Calculations on gadolinium oxide (space group R$\bar{3}$, no. 148) with r2SCAN yield a formation energy of -3.69 eV per atom. In the lab, Gd2O3 (Ia-3) shows a formation enthalpy of -1819.6 kJ/mol (298.15 K).